We ran r²SCAN on As3 Fe4 P1 (Pm) and found that its unit-cell volume is 106.6 Å³ and its number of atoms in the cell is 8.
When Li1 N2 Nb1 (P-3m1) is calculated with r²SCAN, the unit-cell volume is 89.36 Å³ and the number of formula units Z is 2.
When Zr2Fe3Ni4 (C2/m) is calculated with r²SCAN, the unit-cell volume (Z = 2) is 239.2 Å³.
When FeB-type hafnium monosilicide is calculated with PET-OMat-S (machine-learned potential), the unit-cell volume (8 atoms) is 137.4 Å³.
When Er1 O4 Sb1 (P-1) is calculated with r²SCAN, the unit-cell volume (Z = 4) is 294.7 Å³.
When Cd3HgSeTe3 (P3m1) is calculated with HSE06, the unit-cell volume is 269.1 Å³ and the number of atoms in the cell is 8.
When Rh4GeSbAs2 (Pm) is calculated with r2SCAN+rVV10, the unit-cell volume is 128.6 Å³, the number of formula units Z is 1 and the volume per atom is 16.07 Å³.
When K2HgSiSe4 (I-42m) is calculated with TPSS, the unit-cell volume (16 atoms) is 455.3 Å³.